Calculated properties

With r2SCAN, we obtain for Ba₃P₃O₁₀Cl (Pca2₁) a cohesive energy per atom of 5.63 eV per atom.

Calculations on Bi₂O₂Se (I4/mmm) with r2SCAN yield a cohesive energy per atom of 3.60 eV per atom.

Calculations on CuAl2-type FeGe₂ with r2SCAN yield a cohesive energy per atom of 4.05 eV per atom.

With r²SCAN+rVV10, we obtain for trippkeite (CuAs₂O₄) a cohesive energy per atom of 4.25 eV per atom.

With r2SCAN, we obtain for Co2B (I4/mcm) a cohesive energy per atom of 5.37 eV per atom.

With RPA, we obtain for A15 Nb3Pb (Pm-3n) (on the r2SCAN structure) a cohesive energy per atom of 5.97 eV per atom.

Calculations on ferroelectric NaNO₂ with r2SCAN yield a cohesive energy per atom of 3.80 eV per atom.

With diffusion Monte Carlo, we obtain for CaI₂ (P3̄m1) (r2SCAN+rVV10 optimized structure) a cohesive energy per atom of 3.41 eV per atom. Experiment gives it a cohesive energy of 227.5 kcal/mol (298 K).